{"compound": "Ca₆SnPbNF", "space_group": "F4̄3m", "method": "r²SCAN", "lattice constant a [Å]": 9.803, "density [g/cm³]": 4.226, "mean distance to the nearest neighbour [Å]": 2.600}
{"compound": "BaCa₃Ir", "space_group": "R3̄m", "system": "substitutional Cs on the Ba site (Cs_Ba), on 1 of 7 sublattice sites", "method": "r²SCAN", "lattice constant a [Å]": 8.059, "lattice constant c [Å]": 9.856, "mean distance from the doped site to its 12 nearest neighbours [Å]": 4.057, "change in volume per atom [%]": 0.693}
{"compound": "87R-SiC", "system": "-1.2% biaxial strain parallel to (112̄0)", "measured": "unstrained SiC (75R, R3m): a = 3.073, c = 188.5 Å; unstrained SiC (phase not stated): density = 3.2 g/cm³ (fibre)", "method": "HSE", "lattice constant a [Å]": 3.049, "lattice constant c [Å]": 216.0, "density [g/cm³]": 3.303, "mean distance to the nearest neighbour [Å]": 1.866, "shortest distance from C to its first shell of neighbours [Å]": 1.865, "longest distance from C to its first shell of neighbours [Å]": 1.876}
{"compound": "W2Ru5Ni", "space_group": "Amm2", "system": "-2% biaxial strain in the (001) plane", "method": "r²SCAN", "lattice constant a [Å]": 4.213, "lattice constant b [Å]": 5.333, "lattice constant c [Å]": 9.506, "density [g/cm³]": 14.49, "mean distance to the nearest neighbour [Å]": 2.610, "shortest distance from Ni to its first shell of neighbours [Å]": 2.590}
{"compound": "SrCu₂GeS₄", "space_group": "I4̄2m", "measured": "SrCu2GeS4 (trigonal): density = 4.12 g/cm³ (calculated from X-ray cell)", "method": "GGA-PBEsol", "lattice constant a [Å]": 6.209, "lattice constant c [Å]": 8.232, "density [g/cm³]": 4.349, "mean distance to the nearest neighbour [Å]": 2.342}
{"compound": "PbLaAgS₂Se", "space_group": "Cmcm", "method": "HSE", "lattice constant a [Å]": 4.153, "lattice constant b [Å]": 13.46, "lattice constant c [Å]": 11.21, "density [g/cm³]": 6.324, "mean distance to the nearest neighbour [Å]": 2.690}
{"compound": "Pt₂Si", "space_group": "I4/mmm", "measured": "a = 3.93, c = 5.92 Å (ZrH2 type)", "method": "r2SCANh", "lattice constant a [Å]": 3.944, "lattice constant c [Å]": 5.895}
{"compound": "Ca₂PtAs₂", "space_group": "C2/m", "method": "r²SCAN", "lattice constant a [Å]": 10.63, "lattice constant b [Å]": 4.362, "lattice constant c [Å]": 10.80, "density [g/cm³]": 6.272, "mean distance to the nearest neighbour [Å]": 2.680, "β of the conventional cell [°]": 116.0}